Computed values

As measured, Zn0.5Ni0.5Fe2O4 (alloy, spinel, Fd-3m) has a density of 5.35 g/cm³ (ceramic, 298 K, X-ray density, X-ray diffraction). r²SCAN+U gives ZnNiFe4O8 (R3m) a hull distance of 8 meV/atom and a D_calc of 5.32 g/cm³.
r2SCAN gives ScFeRhIr (F-43m) a perceptual lightness L* of 79, a colour parameter a* of 2, a CIELAB b* of 0.00 and a chroma in the CIE L*a*b* colour space of 2.